Computed values

With HSE06, we obtain for rhombohedral As1 Mg1 P1 Sn1 (space group R3m) a unit-cell volume (hexagonal axes) of 317.1 Å³ and a number of atoms in the cell of 12. Calculations on rhombohedral Fe1 La2 Li1 O6 (space group R$\bar{3}$) with PBE yield a unit cell volume (hexagonal axes) of 345.0 Å³, a number of atoms in the cell of 30 and a volume per atom of 11.50 Å³. With optB88-vdW, we obtain for alpha-V$_{2}$O$_{5}$ a volume of the conventional unit cell of 179.1 Å³ and a number of formula units Z of 2. Calculations on orthorhombic Pb2 S2 Se1 Sn2 Te1 (space group Pmmm) with MACE-MPA-0 (machine-learned potential) yield a unit-cell volume of 232.4 Å³, a number of formula units Z of 1 and a volume per atom of 29.05 Å³.